Simulation summary

LuTiNO2 in I212121 / TM / unit-cell volume: 226.8 Å³ / number of atoms in the cell: 20 / volume per atom: 11.34 Å³
K2TaI6 in Fm-3m / MACE-MPA-0 (machine-learned potential) / unit-cell volume: 1515 Å³ / number of atoms in the cell: 36
ilmenite NiTiO3 / PET-OMat-S (machine-learned potential) / unit-cell volume (hexagonal axes): 311.2 Å³ / number of atoms in the cell: 30 / volume per atom: 10.37 Å³
TiRu2Si in Fm-3m / HISS+SOC / unit-cell volume: 206.9 Å³ / number of atoms in the cell: 16
Hf2GaSb3 in P-4m2 / DFT-r2SCAN / unit-cell volume: 132.7 Å³ / number of formula units Z: 1
SrCaCuGa in R3m / DFT-r2SCAN / unit-cell volume (hexagonal axes, 12 atoms): 370.1 Å³
Fe2Mn in P-3m1 / DFT-PBEsol (remark: not the ground state) / unit-cell volume: 30.34 Å³ / number of formula units Z: 1
Aurivillius-phase La2Bi2Ti3O12 / DFT-r2SCAN / unit-cell volume (38 atoms): 481.1 Å³ / volume per atom: 12.66 Å³
Eu2AsI in R-3m / r2SCAN+rVV10 / unit-cell volume (hexagonal axes): 388.1 Å³ / number of atoms in the cell: 12
Sn5O6 in P21/c / r2SCAN+rVV10 / unit-cell volume (Z = 2): 378.4 Å³
As2Te3 in C2/m / PBE+D3(BJ) / unit-cell volume (20 atoms): 548.3 Å³
TeSe2 in C2/m / r2SCAN+D4 / unit-cell volume (Z = 2): 171.0 Å³
InAlSb2 in P2/m / DFT-PBEsol / unit-cell volume: 103.5 Å³ / number of formula units Z: 1
NbNi2Si2 in I4/mmm / DFT-r2SCAN / unit-cell volume (10 atoms): 127.6 Å³
PbGeF6 in R-3 / DFT-r2SCAN / unit-cell volume (hexagonal axes): 301.9 Å³ / number of atoms in the cell: 24 / volume per atom: 12.58 Å³
Cd2SnGeN4 in I-4 / DFT-r2SCAN / unit-cell volume: 228.8 Å³ / number of formula units Z: 2
Zr2HfCN2 in I4/mmm / vdW-DF-cx / unit-cell volume (Z = 2): 145.2 Å³ / volume per atom: 12.10 Å³
FeCrSiO5 in C2/c / r2SCAN+U / unit-cell volume (Z = 4): 353.0 Å³
AuAl in P4/nmm / PET-OMAD-S (machine-learned potential) / unit-cell volume (4 atoms): 65.54 Å³
wolframite-type MgMoO4 in P2/c / BLYP / unit-cell volume: 139.8 Å³ / number of formula units Z: 2 / volume per atom: 11.65 Å³
CdSnN2 in R3m / DFT-PBE / unit-cell volume (hexagonal axes): 195.7 Å³ / number of formula units Z: 3 / volume per atom: 16.31 Å³
ordered Ta0.5Nb0.5N in P4/mmm / DFT-r2SCAN / unit-cell volume (4 atoms): 42.81 Å³ / volume per atom: 10.70 Å³
CsBi2F7 in Cmmm / DFT-r2SCAN / unit-cell volume: 392.9 Å³ / number of formula units Z: 2 / volume per atom: 19.65 Å³
CdHF in F-43m / PET-OMat-S (machine-learned potential) / unit-cell volume (Z = 4): 156.0 Å³